cubic Zr2RuRh (space group Fm-3m, #225)
functional: r²SCAN
energy relative to competing phases: 55 meV per atom
total DOS at the Fermi energy: 0.79 per eV per atom

FeScO2(OH)2 (space group Cc)
functional: r2SCAN+U
energy relative to competing phases: 26 meV per atom

orthorhombic Na(HF)2F·H2O (space group C2221, #20)
functional: r2SCAN+rVV10
energy relative to competing phases: 37 meV per atom

orthorhombic Sr5Hg7Ti12O36 (space group Imm2, #44)
functional: r²SCAN
energy relative to competing phases: 40 meV per atom
energy of cohesion: 5.50 eV atom⁻¹

hexagonal Li4IrH3 (space group P-6m2, #187)
functional: r²SCAN
energy relative to competing phases: 30 meV per atom
total DOS at the Fermi energy: 0.16 per eV per atom

trigonal Sn2TeBr2 (space group P-3m1, #164)
functional: r2SCAN+rVV10
energy relative to competing phases: 52 meV per atom

triclinic ScC2O3 (space group P-1, #2)
functional: r2SCAN+rVV10
energy relative to competing phases: 270 meV per atom

tetragonal Tl3Ge2F11 (space group I4/mmm, #139)
functional: r²SCAN
energy relative to competing phases: 2 meV per atom

Ba(IO3)2 (space group Cm)
functional: optB86b-vdW
energy relative to competing phases: 41 meV per atom